Compound  Symmetry  System  Functional  Remark  Result  measured
BaYTe2F  P4/mmm  -  r2SCAN+rVV10  -  heat capacity at 50 K and constant volume 64.0 J/(mol K); heat capacity at 100 K and constant volume 95.5 J/(mol K); heat capacity at 200 K and constant volume 114.0 J/(mol K); heat capacity at 298 K and constant volume 119.0 J/(mol K); heat capacity at 600 K and constant volume 123.0 J/(mol K); heat capacity at 1000 K and constant volume 124.0 J/(mol K)  -
MnP-type ZrTe  -  -  r²SCAN  -  ΔE_hull 25 meV/atom; cohesive energy per atom 4.99 eV/atom; D(E_F) 0.37 per eV per atom; unenhanced Sommerfeld coefficient γ 1.76 mJ/(mol K²); volumetric mass density 7.33 g/cm3; spin-orbit-corrected formation energy per atom -1.005 eV/atom  -
Hf-Fe-Pb compound HfFePb  Pnma, #62  -  PBEsol+DMFT  -  linear specific heat coefficient γ 7.179 mJ/(mol K²)  -
CoRhIr  Imm2  -  r²SCAN  -  ΔE_hull 86 meV/atom; cohesive energy per atom 5.70 eV/atom; D(E_F) 1.24 per eV per atom; unenhanced Sommerfeld coefficient γ 8.73 mJ/(mol K²); volumetric mass density 15.02 g/cm3; spin-orbit-corrected formation energy per atom 0.050 eV/atom  -
iron cobalt germanide (Fe3Co3Ge2)  Pmmm, #47  -  r²SCAN  -  ΔE_hull 70 meV/atom; cohesive energy per atom 4.59 eV/atom; D(E_F) 0.30 per eV per atom; unenhanced Sommerfeld coefficient γ 5.68 mJ/(mol K²); volumetric mass density 8.75 g/cm3  -
Th-Zn-Ga compound ThZn4Ga3  P4/mmm, #123  -  r²SCAN  -  ΔE_hull 0.0 meV/atom; cohesive energy per atom 2.86 eV/atom; D(E_F) 0.20 per eV per atom; unenhanced Sommerfeld coefficient γ 3.68 mJ/(mol K²); volumetric mass density 8.09 g/cm3; spin-orbit-corrected formation energy per atom -0.317 eV/atom  -
lanthanum magnesium germanide (La6MgGe2)  Immm, #71  -  r²SCAN  -  ΔE_hull 60 meV/atom; cohesive energy per atom 4.16 eV/atom; D(E_F) 0.83 per eV per atom; unenhanced Sommerfeld coefficient γ 17.55 mJ/(mol K²); volumetric mass density 5.69 g/cm3  -
W-Ru compound W6Ru7  R-3m, #166  -  PBEsol+DMFT  -  linear specific heat coefficient γ 34.53 mJ/(mol K²)  -
CuMnAsS4  Imma  -  r²SCAN  -  ΔE_hull 58 meV/atom; cohesive energy per atom 3.56 eV/atom; D(E_F) 0.35 per eV per atom; unenhanced Sommerfeld coefficient γ 5.67 mJ/(mol K²); volumetric mass density 4.22 g/cm3  -
Fe-Co compound FeCo2  P4/mmm, #123  -  r2SCAN, quasi-harmonic to first order, at constant pressure, with the electrons' part, if any  -  heat capacity at constant pressure at 300 K (r2SCAN) 70.2 J/(mol K)  -
half-Heusler SnPdTi  F-43m, #216  -  r²SCAN  -  heat capacity at 50 K and constant volume 18.9 J/(mol K); heat capacity at 100 K and constant volume 46.2 J/(mol K); heat capacity at 200 K and constant volume 65.4 J/(mol K); heat capacity at 298 K and constant volume 70.5 J/(mol K); heat capacity at 600 K and constant volume 73.8 J/(mol K); heat capacity at 1000 K and constant volume 74.4 J/(mol K)  -
CsCl-type CoSi  Pm-3m  +1% uniaxial strain along [111], other dimensions held  PBEsol+DMFT  -  linear specific heat coefficient γ 6.724 mJ/(mol K²)  unstrained CoSi (P213): Sommerfeld coefficient = 1.3 mJ/(mol K²)
Ir-Co-Zn compound Ir2CoZn  P4mm, #99  (110) facet, 3.8 Å film  PBEsol+DMFT  -  linear specific heat coefficient γ 70.48 mJ/(mol K²)  -
antiperovskite InTi3C  -  -  r²SCAN  -  ΔE_hull 0.0 meV/atom; cohesive energy per atom 5.46 eV/atom; D(E_F) 0.63 per eV per atom; unenhanced Sommerfeld coefficient γ 7.35 mJ/(mol K²); volumetric mass density 5.93 g/cm3  -
NdTe2Se  Cmcm, #63  -  r2SCAN+rVV10  4f levels left out  ΔE_hull 5 meV/atom; D(E_F) 0.16 per eV per atom; unenhanced Sommerfeld coefficient γ 1.48 mJ/(mol K²); volumetric mass density 6.84 g/cm3; spin-orbit-corrected formation energy per atom -1.328 eV/atom  -
TaIrSn  F-43m  -  LDA  -  lowest q = 0 optical phonon frequency ν_opt (minus sign if imaginary) 163.2 cm^-1; mean electronic dielectric constant ε_∞ 18.70; mean linear expansion coefficient α at 300 K 5.375 ×10⁻⁶ K⁻¹; average Grüneisen parameter at 300 K 1.645; heat capacity at 300 K under constant pressure 71.73 J/(mol K); S(298.15 K) 102.66 J/(mol K)  -
lanthanum ruthenium germanide (LaRuGe2)  R-3m, #166  -  PBEsol+DMFT  -  linear specific heat coefficient γ 7.212 mJ/(mol K²)  -
lanthanum gold telluride (La6AuTe2)  P-62m, #189  -  r2SCAN+rVV10  -  ΔE_hull 19 meV/atom; cohesive energy per atom 4.81 eV/atom; D(E_F) 0.84 per eV per atom; unenhanced Sommerfeld coefficient γ 17.82 mJ/(mol K²); volumetric mass density 7.52 g/cm3; spin-orbit-corrected formation energy per atom -1.014 eV/atom  -
Ca-Pt-In compound Ca2PtIn8  P4/mmm, #123  -  r²SCAN  -  ΔE_hull 20 meV/atom; cohesive energy per atom 3.11 eV/atom; D(E_F) 0.35 per eV per atom; unenhanced Sommerfeld coefficient γ 9.1 mJ/(mol K²); volumetric mass density 7.39 g/cm3; spin-orbit-corrected formation energy per atom -0.472 eV/atom  -
Pd-Cu-Ga compound Pd4CuGa  C2/m, #12  -  PBEsol+DMFT  -  linear specific heat coefficient γ 4.302 mJ/(mol K²)  -
Sr2GaSnAs  P21/m  -  r2SCAN+rVV10  -  ΔE_hull 49 meV/atom; cohesive energy per atom 3.58 eV/atom; D(E_F) 0.03 per eV per atom; unenhanced Sommerfeld coefficient γ 0.40 mJ/(mol K²); volumetric mass density 4.67 g/cm3; spin-orbit-corrected formation energy per atom -0.896 eV/atom  -
Ni-Au compound Ni4Au  C2/m, #12  -  PBEsol+DMFT  -  linear specific heat coefficient γ 134.15 mJ/(mol K²)  -
SrCaIrSi  R3m  -  r2SCAN+rVV10  -  ΔE_hull 56 meV/atom; cohesive energy per atom 4.75 eV/atom; D(E_F) 0.85 per eV per atom; unenhanced Sommerfeld coefficient γ 7.96 mJ/(mol K²); volumetric mass density 4.95 g/cm3; spin-orbit-corrected formation energy per atom -0.603 eV/atom  -
samarium cobalt boride (SmCo3B2)  P6/mmm, #191  -  PBEsol+DMFT  -  linear specific heat coefficient γ 9.834 mJ/(mol K²)  -